Computed values

crystal & theory & remark & calculated dielectric film band gap (E$_g$) [eV] \\
\hline
amorphous Y$_{0.9}$Nb$_{0.1}$O$_{1.6}$/1L-WSe$_2$ interface & dielectric-dependent PBE0 & a learned potential made the glass; this method failed its lab check & 5.697 \\